First-principles data

We ran r2SCAN meta-GGA on Y5Mg4Al4 [I4/m, no. 87] and found that its E_hull is 62 meV per atom, its cohesive energy (E_coh) is 3.50 eV per atom, its N(E_F) is 0.61 per eV per atom, its unenhanced Sommerfeld coefficient γ is 18.7 mJ/(mol K²) and its crystal density is 3.33 g/cm3.
We ran r2SCAN meta-GGA on SrAgF6 [R-3m, no. 166] and found that its E_hull is 14 meV per atom, its cohesive energy (E_coh) is 3.45 eV per atom, its N(E_F) is 0.25 per eV per atom, its unenhanced Sommerfeld coefficient γ is 4.64 mJ/(mol K²) and its crystal density is 4.80 g/cm3.
When Sc5Sb3N [P63/mcm] is calculated with r2SCAN meta-GGA, the E_hull is 65 meV per atom, the cohesive energy (E_coh) is 4.84 eV per atom, the N(E_F) is 0.65 per eV per atom, the unenhanced Sommerfeld coefficient γ is 13.86 mJ/(mol K²), the crystal density is 5.58 g/cm3 and the formation energy E_f calculated with spin–orbit coupling (SOC) is -1.224 eV per atom.
We ran r2SCAN meta-GGA on Y4In [I4/m] and found that its E_hull is 95 meV per atom, its cohesive energy (E_coh) is 3.98 eV per atom, its N(E_F) is 0.74 per eV per atom, its unenhanced Sommerfeld coefficient γ is 8.70 mJ/(mol K²) and its crystal density is 5.18 g/cm3.
We ran r2SCAN meta-GGA on MgMn4Sn6 [I-42m, no. 121] and found that its E_hull is 146 meV per atom, its cohesive energy (E_coh) is 3.04 eV per atom, its N(E_F) is 0.43 per eV per atom, its unenhanced Sommerfeld coefficient γ is 11.2 mJ/(mol K²), its crystal density is 6.76 g/cm3 and its formation energy E_f calculated with spin–orbit coupling (SOC) is 0.074 eV per atom.
We ran r2SCAN meta-GGA on Fe13Ir3 [Amm2, no. 38] and found that its E_hull is 31 meV per atom, its cohesive energy (E_coh) is 5.23 eV per atom, its N(E_F) is 0.41 per eV per atom, its unenhanced Sommerfeld coefficient γ is 15.5 mJ/(mol K²), its crystal density is 10.88 g/cm3 and its formation energy E_f calculated with spin–orbit coupling (SOC) is -0.103 eV per atom.
When Mg2Zr2CuAgAu2 [P-4m2, no. 115] is calculated with r2SCAN meta-GGA, the E_hull is 6 meV per atom, the cohesive energy (E_coh) is 3.96 eV per atom, the N(E_F) is 0.41 per eV per atom, the unenhanced Sommerfeld coefficient γ is 7.76 mJ/(mol K²), the crystal density is 9.13 g/cm3 and the formation energy E_f calculated with spin–orbit coupling (SOC) is -0.433 eV per atom.
When Zr2GeAs3 [P-4m2, no. 115] is calculated with r2SCAN meta-GGA, the E_hull is 29 meV per atom, the cohesive energy (E_coh) is 4.87 eV per atom, the N(E_F) is 0.30 per eV per atom, the unenhanced Sommerfeld coefficient γ is 4.26 mJ/(mol K²) and the crystal density is 6.97 g/cm3.
When MgIr4Al3 [P4/mmm] is calculated with r2SCAN meta-GGA, the E_hull is 0.0 meV per atom, the cohesive energy (E_coh) is 6.07 eV per atom, the N(E_F) is 0.13 per eV per atom, the unenhanced Sommerfeld coefficient γ is 2.48 mJ/(mol K²), the crystal density is 13.33 g/cm3 and the formation energy E_f calculated with spin–orbit coupling (SOC) is -0.920 eV per atom.
When Ba2MgAu3As4 [P-4m2] is calculated with r2SCAN meta-GGA, the E_hull is 66 meV per atom, the cohesive energy (E_coh) is 3.49 eV per atom, the N(E_F) is 0.19 per eV per atom, the unenhanced Sommerfeld coefficient γ is 4.5 mJ/(mol K²), the crystal density is 8.41 g/cm3 and the formation energy E_f calculated with spin–orbit coupling (SOC) is -0.747 eV per atom.
When Sc3MgO [Pmmm, no. 47] is calculated with r2SCAN meta-GGA, the E_hull is 44 meV per atom, the cohesive energy (E_coh) is 4.61 eV per atom, the N(E_F) is 0.64 per eV per atom, the unenhanced Sommerfeld coefficient γ is 7.55 mJ/(mol K²) and the crystal density is 3.13 g/cm3.
When NbFe4Cu [F-43m, no. 216] is calculated with r2SCAN meta-GGA, the E_hull is 108 meV per atom, the cohesive energy (E_coh) is 4.74 eV per atom, the N(E_F) is 1.07 per eV per atom, the unenhanced Sommerfeld coefficient γ is 15.18 mJ/(mol K²) and the crystal density is 8.29 g/cm3.
When Zr2CoN [Cmcm, no. 63] is calculated with r2SCAN meta-GGA, the E_hull is 86 meV per atom, the cohesive energy (E_coh) is 6.27 eV per atom, the N(E_F) is 0.41 per eV per atom, the unenhanced Sommerfeld coefficient γ is 3.84 mJ/(mol K²) and the crystal density is 7.36 g/cm3.
We ran r2SCAN meta-GGA on Ta3Au [P4/mmm, no. 123] and found that its E_hull is 71 meV per atom, its cohesive energy (E_coh) is 6.87 eV per atom, its N(E_F) is 0.83 per eV per atom, its unenhanced Sommerfeld coefficient γ is 7.84 mJ/(mol K²), its crystal density is 17.31 g/cm3 and its formation energy E_f calculated with spin–orbit coupling (SOC) is -0.066 eV per atom.
When Hf3Ni2Zn9 [Immm, no. 71] is calculated with r2SCAN meta-GGA, the E_hull is 27 meV per atom, the cohesive energy (E_coh) is 3.24 eV per atom, the N(E_F) is 0.40 per eV per atom, the unenhanced Sommerfeld coefficient γ is 13.2 mJ/(mol K²), the crystal density is 9.87 g/cm3 and the formation energy E_f calculated with spin–orbit coupling (SOC) is -0.261 eV per atom.
When ThIrIn5 [P4/mmm, no. 123] is calculated with r2SCAN meta-GGA, the E_hull is 0.0 meV per atom, the cohesive energy (E_coh) is 4.03 eV per atom, the N(E_F) is 0.53 per eV per atom, the unenhanced Sommerfeld coefficient γ is 8.68 mJ/(mol K²), the crystal density is 9.91 g/cm3 and the formation energy E_f calculated with spin–orbit coupling (SOC) is -0.445 eV per atom.
When CaCo2B6 [Immm] is calculated with r2SCAN meta-GGA, the E_hull is 49 meV per atom, the cohesive energy (E_coh) is 5.76 eV per atom, the N(E_F) is 0.20 per eV per atom, the unenhanced Sommerfeld coefficient γ is 4.23 mJ/(mol K²) and the crystal density is 4.69 g/cm3.
We ran r2SCAN meta-GGA on ScZr2Rh2 [Cmcm] and found that its E_hull is 65 meV per atom, its cohesive energy (E_coh) is 5.98 eV per atom, its N(E_F) is 0.57 per eV per atom, its unenhanced Sommerfeld coefficient γ is 6.75 mJ/(mol K²) and its crystal density is 7.86 g/cm3.
When RhPd2AgIn4 [R-3m, no. 166] is calculated with r2SCAN meta-GGA, the E_hull is 84 meV per atom, the cohesive energy (E_coh) is 3.66 eV per atom, the N(E_F) is 0.42 per eV per atom, the unenhanced Sommerfeld coefficient γ is 7.84 mJ/(mol K²) and the crystal density is 10.34 g/cm3.
When PdPt5Zn6 [P2/m, no. 10] is calculated with r2SCAN meta-GGA, the E_hull is 0.0 meV per atom, the cohesive energy (E_coh) is 4.07 eV per atom, the N(E_F) is 0.19 per eV per atom, the unenhanced Sommerfeld coefficient γ is 5.3 mJ/(mol K²), the crystal density is 14.46 g/cm3 and the formation energy E_f calculated with spin–orbit coupling (SOC) is -0.603 eV per atom.
When HfTaMo14 [Cmmm] is calculated with r2SCAN meta-GGA, the E_hull is 18 meV per atom, the cohesive energy (E_coh) is 5.87 eV per atom, the N(E_F) is 0.50 per eV per atom, the unenhanced Sommerfeld coefficient γ is 18.7 mJ/(mol K²), the crystal density is 11.03 g/cm3 and the formation energy E_f calculated with spin–orbit coupling (SOC) is -0.052 eV per atom.
We ran r2SCAN meta-GGA on Sc2NiPdGa4 [Amm2, no. 38] and found that its E_hull is 11 meV per atom, its cohesive energy (E_coh) is 4.25 eV per atom, its N(E_F) is 0.39 per eV per atom, its unenhanced Sommerfeld coefficient γ is 7.28 mJ/(mol K²) and its crystal density is 6.89 g/cm3.
We ran r2SCAN meta-GGA on Ti8C3N3S2 [P-3m1] and found that its E_hull is 73 meV per atom, its cohesive energy (E_coh) is 6.54 eV per atom, its N(E_F) is 0.29 per eV per atom, its unenhanced Sommerfeld coefficient γ is 11.0 mJ/(mol K²) and its crystal density is 4.96 g/cm3.
We ran r2SCAN meta-GGA on VNi9Ga2 [P4/mmm, no. 123] and found that its E_hull is 0.0 meV per atom, its cohesive energy (E_coh) is 4.63 eV per atom, its N(E_F) is 0.53 per eV per atom, its unenhanced Sommerfeld coefficient γ is 15.1 mJ/(mol K²) and its crystal density is 9.07 g/cm3.
We ran r2SCAN meta-GGA on HfFe3P2 [C2/m, no. 12] and found that its E_hull is 37 meV per atom, its cohesive energy (E_coh) is 5.16 eV per atom, its N(E_F) is 0.37 per eV per atom, its unenhanced Sommerfeld coefficient γ is 5.28 mJ/(mol K²), its crystal density is 9.02 g/cm3 and its formation energy E_f calculated with spin–orbit coupling (SOC) is -0.635 eV per atom.
We ran r2SCAN meta-GGA on SmCuSn [P63mc, no. 186] (remark: 4f levels left out) and found that its E_hull is 12 meV per atom, its N(E_F) is 0.13 per eV per atom, its unenhanced Sommerfeld coefficient γ is 0.90 mJ/(mol K²), its crystal density is 8.21 g/cm3 and its formation energy E_f calculated with spin–orbit coupling (SOC) is -0.674 eV per atom.
We ran r2SCAN meta-GGA on Fe7Ir [Im-3m, no. 229] and found that its E_hull is 0.0 meV per atom, its cohesive energy (E_coh) is 5.07 eV per atom, its N(E_F) is 0.72 per eV per atom, its unenhanced Sommerfeld coefficient γ is 13.52 mJ/(mol K²), its crystal density is 9.89 g/cm3 and its formation energy E_f calculated with spin–orbit coupling (SOC) is -0.097 eV per atom.
When LaAu3Zn4 [P4/mmm] is calculated with r2SCAN meta-GGA, the E_hull is 51 meV per atom, the cohesive energy (E_coh) is 2.96 eV per atom, the N(E_F) is 0.45 per eV per atom, the unenhanced Sommerfeld coefficient γ is 8.56 mJ/(mol K²), the crystal density is 10.38 g/cm3 and the formation energy E_f calculated with spin–orbit coupling (SOC) is -0.473 eV per atom.
When BaMnAl4 [Pmma] is calculated with r2SCAN meta-GGA, the E_hull is 80 meV per atom, the cohesive energy (E_coh) is 3.49 eV per atom, the N(E_F) is 0.29 per eV per atom, the unenhanced Sommerfeld coefficient γ is 4.08 mJ/(mol K²) and the crystal density is 3.82 g/cm3.
When Ni4Zn [I4/m, no. 87] is calculated with r2SCAN meta-GGA, the E_hull is 19 meV per atom, the cohesive energy (E_coh) is 4.10 eV per atom, the N(E_F) is 0.80 per eV per atom, the unenhanced Sommerfeld coefficient γ is 9.45 mJ/(mol K²) and the crystal density is 9.13 g/cm3.
We ran r2SCAN meta-GGA on IrPdZnGa [F-43m, no. 216] and found that its E_hull is 42 meV per atom, its cohesive energy (E_coh) is 4.37 eV per atom, its N(E_F) is 0.39 per eV per atom, its unenhanced Sommerfeld coefficient γ is 3.68 mJ/(mol K²), its crystal density is 12.98 g/cm3 and its formation energy E_f calculated with spin–orbit coupling (SOC) is -0.473 eV per atom.
We ran r2SCAN+rVV10 on RbTl2CeI8 [P-1, no. 2] and found that its E_hull is 50 meV per atom, its cohesive energy (E_coh) is 2.86 eV per atom, its N(E_F) is 0.34 per eV per atom, its unenhanced Sommerfeld coefficient γ is 9.6 mJ/(mol K²), its crystal density is 5.50 g/cm3 and its formation energy E_f calculated with spin–orbit coupling (SOC) is -1.033 eV per atom.